We ran r²SCAN+rVV10 on BaSrS2 (P63/mmc) and found that its bulk over shear modulus is 1.72, its longitudinal sound speed is 4.64 km/s, its transverse sound speed is 2.66 km/s, its mean sound speed is 2.95 km/s, its Debye temperature is 284 K and its minimum lattice thermal conductivity is 0.58 W/(m K).

We ran r²SCAN+rVV10 on monoclinic Bi2AuSb2 (C2/m) and found that its electrons per atom (filled shells, Sb 5s) is 1.8, its band centre from the Fermi level (filled shells, Sb 5s) is -9.15 eV, its electrons per atom (filled shells, Sb 5p) is 3.3 and its band centre from the Fermi level (filled shells, Sb 5p) is -3.11 eV.

We ran r²SCAN on tetragonal Am2ZnRaO5 (I4/mcm) and found that its site moments (Am) is 5.38 μB.

When rhombohedral SnZnCl6 (R-3) is calculated with PET-MAD-S 1.6+D3(BJ) (machine-learned potential), the elastic constant C44 is 24.58 GPa, the Poisson's ratio (Hill average) is 0.254, the longitudinal speed of sound in a polycrystal is 4.366 km/s, the transverse speed of sound in a polycrystal is 2.508 km/s and the elastic Debye temperature is 294.3 K.

When a monoclinic Mn2Li6ON2S(10-1) slab (Pc) is calculated with r²SCAN (remark: may be polar), the surface energy is 0.97 J/m2.

We ran r²SCAN+U+rVV10 on KMnRhCl6 (P312) and found that its electrons per atom (filled shells, Cl 3p) is 5.5 and its band centre from the valence band top (filled shells, Cl 3p) is -2.71 eV.

We ran rVV10 on rhombohedral Ta2BSe2 (R-3m) and found that its density of states within about 0.2 eV of the Fermi level is 0.357 states/eV per atom.

We ran r²SCAN+rVV10 on orthorhombic V2O5 (Pnma) (at 300 K) and found that its median free path (heat carriers) is 8.9 nm, its median speed (heat carriers) is 2.7 km/s and its median lifetime (heat carriers) is 3.6 ps.

When rhombohedral CuScTe2 (R3m) is calculated with MACE-MPA-0 (machine-learned potential), the lowest optical phonon at the zone centre (negative if imaginary) is 66.49 cm⁻¹.

We ran r²SCAN on orthorhombic GaIrRuY2 (Imm2) and found that its reflectance (450 nm) is 47 %, its reflectance (550 nm) is 46 %, its reflectance (633 nm) is 50 % and its reflectance (650 nm) is 50 %.

We ran r²SCAN+rVV10 with HSE06 band edges on a Se antisite on the Ge site in triclinic Tl2GeSe3 (P-1) and found that its unpaired electrons (charge +2) is 0.00, its unpaired electrons (charge 0) is 0.00, its unpaired electrons (charge -1) is 1 and its unpaired electrons (charge -2) is 0.00.

We ran r²SCAN on BiSc2IrO8 (Cmmm) (at 600 K) and found that its frequency below which heat is carried (50%) is 73 cm-1 and its frequency below which heat is carried (90%) is 213 cm-1.

When CsAgIn2Br8 (P-3) is calculated with r²SCAN+rVV10, the field gradient Vzz (In) is 0.39 ×10²¹ V/m², the field gradient's asymmetry (In) is 0.00, the quadrupole coupling size (In) is 7.23 MHz and the highest NQR line (In) is 1.20 MHz.

When Rb6ICl5 (C2/m) is calculated with r²SCAN+rVV10, the field gradient Vzz (I) is -0.75 ×10²¹ V/m², the field gradient's asymmetry (I) is 0.11, the quadrupole coupling size (I) is 12.4 MHz and the highest NQR line (I) is 3.72 MHz.

We ran r²SCAN on tetragonal Ir9Ta2Sc (P4/mmm) and found that its quadrupole coupling size (Ta) is 126 MHz and its highest NQR line (Ta) is 26.9 MHz.

When rhombohedral CdCaAsCl (R-3m) is calculated with rVV10, the mean electron mass is 0.14 m_e.

When cubic GaCo4Nb4Ge3 (P-43m) is calculated with r²SCAN, the volume is 15.3 Å³/atom.

We ran r²SCAN+U on orthorhombic AgCrSe2O6 (Pna21) and found that its mean Bader basin volume (Ag) is 18.2 Å³, its mean Bader basin volume (Cr) is 7.7 Å³, its mean Bader basin volume (Se) is 13.8 Å³ and its mean Bader basin volume (O) is 14.0 Å³.

When rhombohedral Be2BO3Br (R-3c) is calculated with r²SCAN, the nearest neighbours (B–O) is 1.37 Å, the nearest neighbours (Be–O) is 1.60 Å and the nearest neighbours (Be–Br) is 2.31 Å.

When tetragonal InS (P41212) is calculated with GGA-PBEsol, the median energy of the optical transitions is 4.173 eV.

When tetragonal FeTi5 (P4/mmm) is calculated with GGA-PBEsol, the density of states within about 0.2 eV of the Fermi level is 1.204 states/eV per atom, the shear modulus (Hill average) is 53.06 GPa, the Young's modulus (Hill average) is 140.6 GPa, the elastic constant C11 is 248.5 GPa, the elastic constant C12 is 73.00 GPa and the elastic constant C13 is 100.6 GPa.

We ran r²SCAN on orthorhombic NiTa4H5 (Pbcm) and found that its volume is 9.4 Å³/atom.

When rhombohedral Sr4N2HBr (R-3m) is calculated with LC-ωPBE, the calculated band gap is 7.99 eV.

We ran r²SCAN+U on orthorhombic BeCuO2 (Pna21) and found that its net moment is 0.25 μB/atom.

When trigonal Zn7MgSSe7 (P3m1) is calculated with PET-OMAD-S (machine-learned potential), the energy of formation is -0.75 eV/atom.

We ran r²SCAN on amorphous tantalum hafnium barium oxide (Hf/(Ta+Hf+Ba) = 0.27, Ba/(Ta+Hf+Ba) = 0.1) (remark: a learned potential made the glass) and found that its static dielectric constant is 17.757.

We ran r²SCAN on the (10-11) surface of K3Mn2O8 (R-3m) (ending in half a plane of K over K and O) and found that its tensile surface stress averaged over directions is 0.1 N/m.

When monoclinic PtZr2P (P21/m) is calculated with r²SCAN, the wavelength (dip in reflectance) is 450 nm and the reflectance (dip in reflectance) is 42 %.

We ran r²SCAN on a tetragonal Sn3AgK(001) slab (I4mm) and found that its surface energy is 0.45 J/m2.

We ran optB86b-vdW on SbCl4F (I4/m) and found that its density is 3.08 g/cm³ and its energy above competing phases is 13 meV/atom.

When Pd3PtSe8 (R-3m) is calculated with r²SCAN+rVV10, the unscreened plasma energy of free electrons is 1.52 eV, the lowest plasmon is 19.64 eV, the sunlight absorbed by an opaque piece is 49 %, the daylight through a 10 nm film is 20 %, the width of hyperbolic range is 0.00 eV and the mean interband ε2 from 800 to 2500 nm is 15.

We ran PET-OMat-S (machine-learned potential) on monoclinic RhIrSi2 (P21/m) (1 + 1 superlattice) and found that its shear modulus (Hill average) is 94.30 GPa, its Young's modulus (Hill average) is 244.4 GPa, its highest zone-centre vibration of the computed cell is 420.9 cm⁻¹, its Poisson's ratio (Hill average) is 0.296, its longitudinal speed of sound in a polycrystal is 5.633 km/s and its transverse speed of sound in a polycrystal is 3.033 km/s.